Be2LiKF6 (P1) / r²SCAN+rVV10 / minimum optical phonon frequency at q = 0: 55 cm^-1 / ω_max(Γ) with LO–TO splitting: 1023 cm^-1
GaInCs2F6 (Fm-3m) / r2SCAN meta-GGA / density: 4.95 g/cm3 / cohesive energy (E_coh): 3.98 eV per atom